Calculated properties

| Formula | Symmetry | Case | Method | Remark | Result |
|---|---|---|---|---|---|
| IrV2O5 | #123 | - | r2SCAN+U | - | volume 11.0 Å³/atom |
| MgSc2Ir | P4/mmm | (110) surface, 8.8 Å film | HSE | - | density of states within about 0.2 eV of the Fermi level 0.585 states/eV per atom |
| MgAg2PbSe4 | #121 | - | r²SCAN | - | density of states within about 0.2 eV of the Fermi level 0.108 states/eV per atom |
| NH4Mg(HSO4)(SO4)·2H2O | #2 | - | r2SCAN+rVV10 | - | nearest neighbours (H–O) 0.97 Å; nearest neighbours (N–H) 1.02 Å; nearest neighbours (S–O) 1.45 Å; nearest neighbours (Mg–O) 2.04 Å |
| Ba2AuF6 | #64 | - | r²SCAN | - | energy above hull 79 meV/atom; cohesive energy 4.52 eV/atom; density 6.38 g/cm³; formation energy with spin-orbit coupling -3.103 eV/atom |
| SnIrSSe3 | Pm | - | BEEF-vdW | - | density of states within about 0.2 eV of the Fermi level 0.526 states/eV per atom |
| Ba3Cu2Si4 | C2/m | - | r²SCAN | - | elastic constant (C11) 96.3 GPa; elastic constant (C12) 35.8 GPa; elastic constant (C13) 33.8 GPa; elastic constant (C22) 93.8 GPa; elastic constant (C23) 39.2 GPa; elastic constant (C33) 98.6 GPa |
| C3H5LiO2 | #14 | holes | r2SCAN + spin-orbit coupling | The holes are so heavy that they may hop rather than move in bands, which the calculation assumes | Seebeck coefficient at 600 K (doping 1e+18 per cm³) 879 μV/K; Seebeck coefficient at 600 K (doping 1e+19 per cm³) 681 μV/K; Seebeck coefficient at 600 K (doping 1e+20 per cm³) 482 μV/K; Seebeck coefficient at 600 K (doping 1e+21 per cm³) 285 μV/K |
| La9Ru4In5 | #139 | (101) surface, outermost layer Ru, subsurface 2 La | r²SCAN | - | work function 3.03 eV |
| HP3-SiS2 | - | conduction electrons | r2SCAN + spin-orbit coupling | - | highest power factor over relaxation time (with a coefficient of at least 100 microvolt per K, 300 K) 9.4 ×10¹⁰ W/(m K² s) |
| BeHg2SSe2 | #36 | - | PET-MAD-S 1.6 (machine-learned potential) | without LO-TO splitting | top optical phonon 534 cm-1 |
| BePbSb2 | #122 | - | HSEsol | - | computed band gap 0.00 eV |
| SrIrO4 | Pbcm | - | r²SCAN | - | elastic constant (C44) 62.5 GPa; elastic constant (C55) 63.3 GPa; elastic constant (C66) 32.4 GPa |
| Zr21S8 | I4/m | (100) surface, ending in Zr over S | r²SCAN | - | tensile surface stress averaged over directions 0.6 N/m |
| V2SnC | #166 | - | r²SCAN | - | energy of formation -0.37 eV/atom |
| HfAuIn | #187 | Mg substitutional on In, 1 in 12 | HISS | doubtful: the cells may differ in a second way, such as a distortion that only some of them made, so their differences needn't come from the stated change | density of states within about 0.4 eV of the Fermi level 0.363 states/eV per atom |
| AcVO4 | #14 | - | derived from the study of a defect (r2SCAN, against HSE06's band edges), and from the study of self-trapping (r2SCAN, with the carrier's self-interaction removed) | - | cost of replacing a hole by a proton -1.85 eV |
| Ba2ScGaTe5 | #36 | - | r2SCAN+rVV10 | - | electrons per atom (filled shells, Ga 4p) 1.9; electrons per atom (filled shells, Te 5s) 1.8; band centre from the valence band top (filled shells, Te 5s) -10.36 eV; electrons per atom (filled shells, Te 5p) 4.9; band centre from the valence band top (filled shells, Te 5p) -1.86 eV |
| sillenite Bi12SiO20 | - | Ni substitutional on Bi | r2SCAN with HSE06 band edges | - | transition level above valence band (-2/-3) 3.22 eV |
| Sr2NH | #166 | neutral Cu interstitial defect, 28-atom cell | SOGGA11-X | - | computed widest gap near the Fermi level 2.441 eV; computed gap between filled and empty levels 2.441 eV; net spin moment of the cell 1 μB; largest spin moment on one atom 0.222 μB |
| orthorhombic MnCoGe | - | dilute solid solution of zirconium | r²SCAN | it replaces Mn; with a chemical potential of -0.31 eV for the replaced atom | heat of solution from its element -1.14 eV |
| RuSi2 | #64 | conduction electrons | r2SCAN + spin-orbit coupling | The undoped crystal's own electrons and holes change the coefficient by 10 μV/K or more up to 10¹⁸ per cm³ at 600 K and up to 10¹⁹ at 900 K, and the second set's often at heavier doping and lower temperature too. Those values, of which some even have their sign reversed, hang on the gap, and on giving electrons and holes the same relaxation time. HSE06 gives these bands a gap of 1.13 eV | Seebeck coefficient at 900 K (doping 1e+18 per cm³) 200 μV/K; Seebeck coefficient at 900 K (doping 1e+19 per cm³) -545 μV/K; Seebeck coefficient at 900 K (doping 1e+20 per cm³) -421 μV/K; Seebeck coefficient at 900 K (doping 1e+21 per cm³) -229 μV/K |
| WMo2Cl12 | P-31m | - | HSE | - | computed band gap 1.59 eV |
| YTaCo2Sb2 | #31 | - | r²SCAN | - | volume 19.0 Å³/atom |